DFT results

* Cs2NaAsO4 (P21/m): DFT-r2SCAN average atomic basin volume of cesium from Bader analysis 33.5 Å3, average atomic basin volume of sodium from Bader analysis 8.5 Å3, average atomic basin volume of arsenic from Bader analysis 7.8 Å3, average atomic basin volume of oxygen from Bader analysis 17.7 Å3
* cubic HoTl(100)/cubic Y3Al5O12(100): r²SCAN+rVV10 with HSE06 band edges (remark: this method failed a lab check: a barrier's change between two metals on one substrate; 4f levels left out) electron barrier height 1.03 eV, hole barrier height 5.22 eV
* AuPd4La (Cmmm, No. 65): DFT-r2SCAN reflectivity (450 nm) 56 %, reflectivity (550 nm) 60 %, reflectivity (633 nm) 60 %, reflectivity (650 nm) 60 %
* CdI2 on Bi2Te2S: r²SCAN+rVV10 with HSE06 band edges band offset CBM(top layer) − CBM(bottom layer) 1.35 eV
* Y2CaS3O (Cm, No. 8): DFT-PBEsol effective mass of electrons 0.97 m_e
* Mo6VTi (P4/mmm, No. 123): DFT-r2SCAN mean atomic volume 15.3 Å3/atom
* Co4ZrSi2 (P4_2/mnm, No. 136): DFT-r2SCAN enthalpy of formation -0.48 eV/atom
* Ti3W3Ge2Si (P-62m): HISS density of electronic states g(E) within roughly 0.4 eV on either side of the Fermi level 0.449 states/eV per atom, G_H 100.4 GPa, Hill-averaged Young's modulus 260.9 GPa, elastic stiffness coefficient c11 367.6 GPa, elastic stiffness coefficient c12 184.5 GPa, elastic stiffness coefficient c13 133.2 GPa
* AcMn2H6 (P6/mmm): DFT-r2SCAN net magnetic moment μ 0.00 μB/atom
* Fe5ZrSc4 (P4/mmm, No. 123), pressure: 6 GPa: DFT-HSE06 (remark: doubtful) density of electronic states g(E) within roughly 0.2 eV on either side of the Fermi level 0.577 states/eV per atom, spin polarization near the Fermi level -0.75 %, maximum local spin moment 3.197 Bohr magnetons
* Al2S3 (I4_1/amd, No. 141), Tm-on-Al substitution, Wyckoff site 16h, x = 0, y = 0.02, z = 0.67, growth conditions giving the lowest defect formation energy: r²SCAN with HSE06 band edges charge-state 0 formation energy (E_F at the VB maximum) 0.81 eV
* Si(110) covered by Hf2Ga3: DFT-r2SCAN interface energy E_int 0.85 J m⁻²
* AuBaP (P-6m2, No. 187), uniaxial strain ε = +1% along [0001]: DFT (LDA) density of electronic states g(E) within roughly 0.2 eV on either side of the Fermi level 0.168 states/eV per atom, E_strain 0.758 meV/atom, uniaxial stress (tension positive) 0.787 GPa
* AsOF (Pna2_1, No. 33), +3% axial strain along [001] at fixed cross-section: HSE06+D3(BJ) lowest zone-center optical phonon frequency (negative if imaginary) 46.89 cm⁻¹
* Co4Tm3Ge13 (Pm-3n, No. 223): DFT-r2SCAN shortest Co–Ge distance 2.37 Å, d_NN(Ge–Ge) 2.66 Å, shortest Tm–Ge distance 3.04 Å
* InTi3O (Cmcm, No. 63): DFT-r2SCAN average frequency weighted by the Ti partial VDOS 230 cm⁻¹, average frequency weighted by the In partial VDOS 138 cm⁻¹, average frequency weighted by the O partial VDOS 442 cm⁻¹
* LuCuSi (P63/mmc): DFT-r2SCAN plasma energy ħω_p 3.23 eV, RMS Fermi velocity 4.46 ×10⁵ m/s, bulk resistivity × electron mean free path 24.9 ×10⁻¹⁶ Ω m², ω_p,min 2.27 eV, largest principal value of ω_p 3.62 eV, product of bulk resistivity and mean free path (ρ_0λ) along the optimal axis 20.3 ×10⁻¹⁶ Ω m²
* Ga2Te5 (I4/m, No. 87): r²SCAN+rVV10 net magnetic moment μ 0.00 μB/atom
* NbWTe4 (P-3m1), neutral Te vacancy (site 4 of 4), 48-atom cell: r²SCAN+rVV10 average outward relaxation of the first-neighbor shell around the defect 0.264 Å, maximum host-atom displacement 0.510 Å
* Ba2NbN3 (C2/c): DFT-r2SCAN m*_DOS (electrons) 1.4 m_e, N_C (300 K) 4.1e+19 per cm³, energy of the next conduction band above the lowest one 0.18 eV, hole mass 3.1 m_e, m*_DOS,h 3.1 m_e, effective valence band density of states (300 K) 1.4e+20 per cm³
* Bi2Te3 (Pnma, No. 62): r²SCAN+D4 net magnetic moment μ 0.00 μB/atom
* Hg5SSe4 (R3m): PET-OMAD-S (machine-learned potential) lowest zone-center optical phonon frequency (negative if imaginary) 15.94 cm⁻¹
* In3PdSr2 (Cm, No. 8): DFT-r2SCAN shear modulus G 21.4 GPa, elastic modulus 55.6 GPa, ν 0.30, ρ_calc 6.26 g/cm3, bulk modulus of elasticity 45.5 GPa, universal anisotropy 0.88
* C12H12N4O2S (P-1, No. 2): r²SCAN+rVV10 average atomic basin volume of carbon from Bader analysis 9.4 Å3, average atomic basin volume of hydrogen from Bader analysis 5.9 Å3, average atomic basin volume of oxygen from Bader analysis 15.3 Å3, average atomic basin volume of nitrogen from Bader analysis 12.4 Å3, average atomic basin volume of sulfur from Bader analysis 23.8 Å3
* Li2HPO3·H2O (P2_1/c, No. 14), H vacancy, 4e site (0.08, 0.74, 0.25), in equilibrium with the decomposition products of the host: r²SCAN+rVV10 with HSE06 band edges ΔH_f (E_F = E_VBM + E_g/2) 1.56 eV
* La2Pt4CuZn3 (P-4m2): DFT-r2SCAN wavelength at the reflectance minimum 520 nm, reflectance at the dip 47 %
* Cd2HgSeS2 (Cmc2_1, No. 36), In-on-Cd substitution, Δμ at the growth limit of lowest defect ΔH_f: r²SCAN+rVV10 with HSE06 band edges charge-state +1 formation energy (E_F at the VB maximum) -1.05 eV, charge-state 0 formation energy (E_F at the VB maximum) 0.33 eV
* Ra2GaHP4O14 (P-1): DFT-r2SCAN mean atomic volume 13.2 Å3/atom
* VCdF6 (P-1, No. 2): r²SCAN+U vanadium site moment 0.79 Bohr magnetons
* NbCuS2 (P6_3/mmc, No. 194): r²SCAN shifted to the HSE06 gap computed onset energy in excess of the band gap E_g 0.88 eV, direct absorption edge (α = 10 μm⁻¹) 1.53 eV, optical absorption coefficient for vertical transitions at a wavelength of 589 nm 25 per μm, limiting efficiency of a 0.5-micrometre-thick solar cell based on the direct absorption spectrum 6.9 %
* tetragonal HfO2(100)/rhombohedral BaTiO3(11-20): r²SCAN+rVV10 with HSE06 band edges band offset VBM(film) − VBM(substrate) -0.55 eV, band offset CBM(film) − CBM(substrate) 2.09 eV
* YbPbF7 (P2_1, No. 4): DFT-r2SCAN E above hull 0.0 meV/atom, cohesive energy per atom 4.21 eV/atom, ρ_calc 6.30 g/cm3, heat of formation with spin-orbit effects included -2.967 eV/atom